Within r²SCAN, triclinic F5Na2OV (P1) is found to have a hole effective mass along a direction 19° from [111] of 16 m0 and a hole effective mass along a direction 5° from [01−1] of 25 m0.
triclinic C18H22N4O4 (P-1) was studied in r²SCAN+rVV10, where its hole effective mass at 14 degrees from the direction perpendicular to the bc plane equals 35 m0.
monoclinic I3OsPr3 (P21/m) was studied in r²SCAN+rVV10, where its m_h* along b equals 0.28 m0, its effective mass of holes in the c direction equals 0.98 m0 and its hole effective mass along a* equals 5.0 m0.
triclinic Br8H2KPu (P-1) was studied in r²SCAN+rVV10, where its hole effective mass at 3° from the b axis equals 1.8 m0, its hole effective mass at 13 degrees from the direction perpendicular to the bc plane equals 11 m0 and its hole effective mass along a direction 23° from [011] equals 46 m0.
Within r²SCAN, rhombohedral AgF3Mg (R-3) is found to have a m* of holes parallel to the (001) plane of 8.7 m0 and an effective mass of holes in the c direction of 4.7 m0.
Within r²SCAN+rVV10, orthorhombic B2Se6Sr (Cmce) is found to have a hole effective mass along a of 0.44 m0, an effective mass of holes in the c direction of 0.49 m0 and a m_h* along b of 0.89 m0.
Within r²SCAN, orthorhombic Ca4MnN4 (Pnma) is found to have an effective mass of holes in the c direction of 3.8 m0, a hole effective mass along a of 13 m0 and a m_h* along b of 22 m0.
monoclinic C2N3S3 (P21/c) was studied in r²SCAN+rVV10, where its m_h* along b equals 7.2 m0, its effective mass of holes in the c direction equals 15 m0 and its hole effective mass along a* equals 37 m0.
Within r²SCAN+rVV10, monoclinic Br4PbYb (P2/m) is found to have a m_h* along b of 18 m0.
monoclinic BBr3K (P21/c) was studied in r²SCAN+rVV10, where its m_h* along b equals 2.0 m0, its hole effective mass at 4 degrees from the direction perpendicular to the bc plane equals 6.0 m0 and its hole effective mass at 4° from the c axis equals 13 m0.
Within r²SCAN+rVV10, C16H14K2N6O5 (C2) is found to have a m_h* along b of 4.7 m0.
Within r²SCAN, rhombohedral O6SeSr3 (R-3) is found to have a m* of holes parallel to the (001) plane of 4.4 m0 and an effective mass of holes in the c direction of 3.8 m0.
Within r²SCAN+rVV10, monoclinic C12H8Cl2MnN4 (P21/c) is found to have a hole effective mass along a of 1.7 m0.
Within r²SCAN+U+rVV10, monoclinic Br6Mg2Ni (C2/m) is found to have a m_h* along b of 0.57 m0 and a hole effective mass along a direction 26° from [101] of 14 m0.
orthorhombic IO8Sc2Tl (Cmmm) was studied in r²SCAN, where its m_h* along b equals 2.0 m0, its hole effective mass along a equals 2.1 m0 and its effective mass of holes in the c direction equals 2.5 m0.
Within r²SCAN+U+rVV10, trigonal I6SnTlV (P312) is found to have a m* of holes parallel to the (001) plane of 3.7 m0 and an effective mass of holes in the c direction of 19 m0.
Within r²SCAN+rVV10, Cs5AgO2Se (P4/mmm) is found to have a m* of holes parallel to the (001) plane of 1.3 m0.
rhombohedral I6In2Zr (R-3) was studied in r²SCAN+rVV10, where its m* of holes parallel to the (001) plane equals 0.59 m0 and its effective mass of holes in the c direction equals 11 m0.
Within r²SCAN, rhombohedral Cs4F6Sr (R-3c) is found to have a m* of holes parallel to the (001) plane of 21 m0 and an effective mass of holes in the c direction of 2.6 m0.
orthorhombic BaS6 (Pbca) was studied in r²SCAN+rVV10, where its m_h* along b equals 2.5 m0, its effective mass of holes in the c direction equals 3.2 m0 and its hole effective mass along a equals 3.9 m0.
orthorhombic Cl7Na5Sr (Cmcm) was studied in r²SCAN, where its effective mass of holes in the c direction equals 2.4 m0, its m_h* along b equals 4.5 m0 and its hole effective mass along a equals 5.2 m0.